When Si$_4$Se$_5$O [#12] is calculated with DFT-HSE06, the DOS within ~0.2 eV of E$_F$ is 0.246 states/eV per atom.
When Mn2Ga2AlSi [Pmm2] is calculated with DFT-r2SCAN, the volume per atom is 13.7 Å³ per atom.
We ran r2SCAN+rVV10 on Cs3CaMg2Br9 [P-3m1] and found that its CBM effective mass is 0.35 m₀.
We ran r2SCAN with HSE06 band edges on Cu$_{\mathrm{Mg}}$ in MgCsH$_3$ [#166] (on the 6c site with fractional coordinates (0, 0, 0.38)) (remark: further charges may be stable) and found that its number of singly occupied orbitals in the +3 charge state is 0.00, its number of singly occupied orbitals in the +2 charge state is 1, its number of singly occupied orbitals in the +1 charge state is 0.00, its number of singly occupied orbitals in the 0 charge state is 1 and its number of singly occupied orbitals in the -1 charge state is 0.00.
When IrNiSe$_6$ [#2] is calculated with DFT-r2SCAN, the E$_{hull}$ is 65 meV atom⁻¹, the cohesive energy is 3.59 eV/atom, the crystallographic density D$_x$ is 6.53 g cm⁻³ and the E$_{form}$ (SOC) is -0.218 eV/atom.
We ran r2SCAN+rVV10 on Rb5H3Cl2 [C2/m] and found that its CBM effective mass is 0.72 m₀.
When Rh$_6$Y$_2$P [#225] is calculated with DFT-r2SCAN, the ε$_2$ at 0.5 eV excluding the intraband (Drude) term is 52, the ε$_2$ at 0.75 eV excluding the intraband (Drude) term is 28, the ε$_2$ at 1 eV excluding the intraband (Drude) term is 14, the ε$_2$ at 1.25 eV excluding the intraband (Drude) term is 19, the ε$_2$ at 1.5 eV excluding the intraband (Drude) term is 26 and the ε$_2$ at 2 eV excluding the intraband (Drude) term is 28.
When rock-salt hafnium mononitride [#225] (uniaxial [111] strain of +2.4%) is calculated with MACE-MPA-0 (machine-learned potential), the E$_{strained}$ − E$_{unstrained}$ is 5.438 meV atom⁻¹ and the σ (uniaxial, tension positive) is 6.058 GPa.
When kesterite CZGSe is calculated with DFT-r2SCAN, the enthalpy of formation is -0.44 eV/atom.
We ran DFT-r2SCAN on CrScTeO$_6$ [#150] (remark: the magnetic order is undecided) and found that its net magnetic moment μ is 0.11 μB/atom.
We ran r2SCAN+U on ZnMn3F8 [C222] and found that its shear modulus is 17.3 GPa, its tensile modulus is 46.5 GPa, its lateral contraction ratio ν is 0.34, its crystallographic density D$_x$ is 3.63 g cm⁻³, its modulus of hydrostatic compression is 47.3 GPa and its elastic anisotropy index Aᵁ is 1.1.
We ran DFT-PBEsol on CuNaC$_2$ [#123] (remark: doubtful) and found that its average high-frequency dielectric constant is 4.792 and its long-wavelength refractive index n$_∞$ averaged over polarisation directions is 2.189.